When 1L-PtSSe/1L-PtTeS is calculated with r²SCAN+rVV10, the interlayer binding energy is 15.72 meV/Å^2, the d_interlayer is 3.32 Å and the interface dipole Δ is -0.294 eV. When LuO(NO₃) (#82) is calculated with r²SCANh, the ε∞ is 2.23, the wavenumber of the lowest optical phonon at the Γ point is 20 cm-1 and the maximum zone-center phonon frequency with LO-TO splitting is 1582 cm-1. We ran r²SCAN on La₃MnIn₃Ge₂ (#189) and found that its minimum manganese–indium bond distance d_min is 2.90 Å, its minimum indium–germanium bond distance d_min is 2.96 Å and its minimum lanthanum–manganese bond distance d_min is 3.13 Å. When rhombohedral BiFeO₃ (#161) (+2% (101̄0) biaxial strain) is calculated with GGA-PBEsol, the computed band-gap energy is 0.9 eV. We ran r²SCAN on CoNi₂AuN (#123) and found that its μ_0M_s is 0.49 T and its electron spin polarisation at εF is -48 %. When a (101) slab of ZrTi₄ (#87) (10.5 Å thick) is calculated with GGA-PBEsol, the DOS near EF (about ±0.2 eV) is 1.462 states/eV per atom. We ran r²SCAN on BaZn₄Sn₁₂ (#204) and found that its electron occupation of the 5p subshell per barium atom is 6.0, its occupied Ba 5p band center relative to the Fermi level is -14.10 eV, its electron occupation of the 3d subshell per zinc atom is 9.9, its occupied Zn 3d band center relative to the Fermi level is -7.71 eV, its electron occupation of the 5s subshell per tin atom is 1.6 and its occupied Sn 5s band center relative to the Fermi level is -6.98 eV. We ran r²SCAN shifted to the HSE06 gap on NaMnSeS (Pmmn) and found that its computed blueshift of the absorption onset from the bandgap is 0.62 eV, its direct optical absorption onset E_onset at 10 μm⁻¹ is 2.07 eV and its ideal solar cell efficiency for a 0.5 μm thick absorber with direct absorption only is 16.0 %. When GeSi₇ (#156) (-1% (101̄0) biaxial strain) is calculated with PBEsol on HSE06 bands with spin–orbit coupling, the directionally averaged electron mobility at room temperature is 715.4 cm² V⁻¹ s⁻¹, the average electron mobility in the strained plane at room temperature is 391.2 cm² V⁻¹ s⁻¹, the cross-plane electron mobility (normal to the strained plane, 300 K) is 1364 cm² V⁻¹ s⁻¹ and the mean in-plane hole mobility at room temperature (plane of strain) is 3533 cm² V⁻¹ s⁻¹. We ran r²SCAN on LaB2C2 (P4/mbm) and found that its average Bader charge of La is 1.68 e, its average Bader charge of B is 1.71 e and its average Bader charge of C is -2.55 e. We ran r²SCAN on a (110) slab of Ba₆ZrO₈ (#225) (a half-occupied layer of Ba termination above 2 O, from the bulk band edges) and found that its surface electron affinity χ is 0.0 eV. When free carriers (electrons) in GaGeS (#166) is calculated with r²SCAN with spin–orbit coupling (remark: The undoped crystal's own electrons and holes change the coefficient by 10 μV/K or more up to 10¹⁸ per cm³ at 600 K and up to 10¹⁹ at 900 K, and the second set's often at heavier doping and lower temperature too. Those values hang on the gap, and on giving electrons and holes the same relaxation time. r2SCAN usually makes a gap too narrow. HSE06 gives these bands a gap of 0.67 eV), the Seebeck coefficient α for a doping density of 1e+18/cm³ at 600 K is -242 μV/K, the Seebeck coefficient α for a doping density of 1e+19/cm³ at 600 K is -179 μV/K and the Seebeck coefficient α for a doping density of 1e+20/cm³ at 600 K is -80 μV/K.